First-principles data

ZrAgSi in No. 187 by PET-OMAD-S (machine-learned potential) → unit cell volume 51.52 Å³, number of atoms in the cell 3
La3YBi4 in No. 65 by r2SCAN+SOC → volume of the unit cell 566.2 Å³, number of atoms in the cell 16
Mg2Cd3ZnO6 in No. 5 by r2SCAN meta-GGA → volume of the conventional unit cell 406.9 Å³, number of formula units Z 2, volume per atom 16.95 Å³
α-quartz silica in No. 152 by rigid-ion Morse (force field) → cell volume V (9 atoms) 114.1 Å³, volume per atom 12.68 Å³
TiFe2Zn20 in Fd-3m by r2SCAN meta-GGA → conventional cell volume (184 atoms) 2546 Å³
SrZrAg2Zn2 in P-3m1 by HSE06 hybrid DFT → unit-cell volume 135.1 Å³, number of formula units Z 1, volume per atom 22.51 Å³
α-NaFeO2 in R-3m by r2SCAN+U → unit cell volume (hexagonal axes, 12 atoms) 127.4 Å³, volume per atom 10.62 Å³
K4CuCl5 in R3m by HSE06 hybrid DFT → volume of the conventional unit cell (hexagonal axes) 1138 Å³, number of formula units Z 3
Cd3Zn5S8 in No. 156 by PET-MAD-S 1.6 (machine-learned potential) → cell volume 346.3 Å³, number of formula units Z 1
SnGe3S8 in No. 12 by rVV10 → volume of the conventional unit cell 509.1 Å³, number of atoms in the cell 24, volume per atom 21.21 Å³
BeMgCd2TeSe3 in No. 8 by DFT (PBEsol) → unit-cell volume 413.3 Å³, number of atoms in the cell 16
Ra2CePtO6 in No. 225 by r2SCAN+U → cell volume 618.0 Å³, number of formula units Z 4
UO2Br2 in Pmna by r2SCAN+rVV10 → volume of the unit cell 251.9 Å³, number of atoms in the cell 10, volume per atom 25.19 Å³
body-centered cubic niobium by PBEsol, at 300 K with vibrations, on the crystal relaxed again in that → volume of the conventional unit cell (2 atoms) 35.26 Å³
Tl2AlH5 in No. 123 by r2SCAN meta-GGA → unit-cell volume 125.6 Å³, number of formula units Z 1
TaWMo in Fmm2 by r2SCAN meta-GGA → cell volume V (Z = 4) 196.8 Å³
Sr2TeBrCl in No. 156 by r2SCAN+D3(BJ) → unit cell volume (Z = 1) 167.2 Å³
Sn5Ge7Si4 in No. 156 by DFT (PBEsol) → volume of the unit cell 407.0 Å³, number of formula units Z 1
NbMoNi4Al2 in P4/mmm by AM05 → unit cell volume (8 atoms) 102.0 Å³
CoFeCl4 in Imma by r2SCAN+rVV10 → unit cell volume 496.6 Å³, number of formula units Z 4
Cu2Au6In in No. 71 by r2SCAN meta-GGA → volume of the conventional unit cell (18 atoms) 300.6 Å³
3R-niobium diselenide by optB88-vdW → cell volume V (hexagonal axes, 9 atoms) 207.0 Å³
In3GaN4 in No. 215 by PET-OMat-S (machine-learned potential) → cell volume V 119.3 Å³, number of atoms in the cell 8
BaRaZrSnO6 in No. 216 by DFT-LDA → volume of the conventional unit cell 565.2 Å³, number of atoms in the cell 40
W3Pt in Pm-3m by DFT (PBE) → volume of the unit cell 63.47 Å³, number of atoms in the cell 4
Sr2Ir2Ge in No. 15 by r2SCAN meta-GGA → volume of the conventional unit cell 458.2 Å³, number of formula units Z 4
chalcopyrite CuBS2 by HSE06 hybrid DFT → volume of the unit cell (Z = 4) 226.6 Å³
Co3Ag3Sn2 in No. 25 by MACE-MPA-0 (machine-learned potential) → conventional cell volume (8 atoms) 130.0 Å³, volume per atom 16.25 Å³
Pt7Ag in No. 225 by N12 → conventional cell volume 488.9 Å³, number of formula units Z 4
CaTa2O6 in Pnma by PBE0 → volume of the conventional unit cell (36 atoms) 447.8 Å³, volume per atom 12.44 Å³
RbBrCl2 in R-3m by PET-MAD-S 1.6 (machine-learned potential) → volume of the unit cell (hexagonal axes) 371.0 Å³, number of formula units Z 3
GeSi7 in No. 8 by r2SCAN meta-GGA → unit cell volume 326.4 Å³, number of atoms in the cell 16